compound & symmetry & theory & remark & result \\
\hline
BaSr2MgBi2O & I4mm & r2SCAN & - & volume of the conventional unit cell (14 atoms) 457.1 Å³; volume per atom 32.65 Å³ \\
Ti2BAs & Cmcm & HSE06 & - & cell volume V 220.3 Å³; number of atoms in the cell 16 \\
Mg6In2N & No. 225 & r2SCAN & - & cell volume V 689.8 Å³; number of atoms in the cell 36 \\
W3Ta & No. 25 & SevenNet-0 (machine-learned potential) & - & unit cell volume 134.4 Å³; number of atoms in the cell 8 \\
PtZnF4 & No. 82 & LDA & doubtful: it relaxed to a cell whose proportions differ from the given one's by over 8% & unit-cell volume (12 atoms) 146.1 Å³ \\
MgGe2Se5 & C2221 & r2SCAN+rVV10 & - & unit cell volume (160 atoms) 4301 Å³ \\
Sn2CGe & No. 160 & PBE & - & unit-cell volume (hexagonal axes, Z = 3) 249.3 Å³ \\
MoN & P-43m & r2SCAN & - & unit cell volume (Z = 4) 81.20 Å³; volume per atom 10.15 Å³ \\
ZnTe & F-43m & bond-order (force field) & - & conventional cell volume (Z = 4) 219.1 Å³ \\
LaPt2Si & I41/amd & r2SCAN & - & conventional cell volume 639.4 Å³; number of atoms in the cell 32 \\
PrIrSb & Pnma & r2SCAN & - & volume of the conventional unit cell 274.0 Å³; number of formula units Z 4; volume per atom 22.83 Å³ \\
CaGa4S7 & No. 31 & r2SCAN & - & unit cell volume 572.6 Å³; number of formula units Z 2 \\
PdCoOSe & R3m & CHGNet 0.3.0 (machine-learned potential) & - & unit cell volume (hexagonal axes, 12 atoms) 178.1 Å³ \\
rhombohedral BaCeO3 & R-3c & r2SCAN+rVV10 & - & volume of the conventional unit cell (hexagonal axes) 509.7 Å³; number of atoms in the cell 30 \\
zirconium thallium carbide MAX phase & - & PBEsol & - & conventional cell volume 144.6 Å³; number of atoms in the cell 8; volume per atom 18.07 Å³ \\
Ca16Cr15MoO48 & No. 2 & r2SCAN+U & - & unit cell volume 848.0 Å³; number of formula units Z 1 \\